| compound | symmetry | case | functional | electronic specific heat coefficient C_el/T [mJ/(mol K²)] |
|---|---|---|---|---|
| RuPd3Ge2Si2 | P4mm | - | PBEsol+DMFT | 17.568 |
| Rb2PdPtO4 | Amm2 | (010)-oriented surface, thickness t = 4.9 Å | PBEsol+DMFT | 27.592 |
| Ti2CSi | Imm2 | - | PBEsol+DMFT | 11.772 |
| Fe4CoGa5 | P4/mmm | (001)-plane biaxial strain: -1% | PBEsol+DMFT | 54.24 |
| CoAuAgSn2 | P3m1 | (11-20) surface, 6.5 Å film | PBEsol+DMFT | 17.775 |
| CoNi2Cu | I4/mmm | (100) surface, 3.5 Å film | PBEsol+DMFT | 88.16 |
| Co2Al | Cmmm | - | PBEsol+DMFT | 37.86 |
| ScCo2 | P6_3/mmc | (10-10)-oriented surface, thickness t = 8.2 Å | PBEsol+DMFT | 37.17 |